DFT results

Calculations on MgNpRuO<sub>6</sub> (magnesium neptunium ruthenium oxide) [P-1, No. 2] with r2SCAN meta-GGA (remark: the magnetic order is undecided) yield a largest atomic moment of 1.05 μB, a magnetisation of 0.00 T and a size of the spin polarisation at Fermi level of 0.00 %.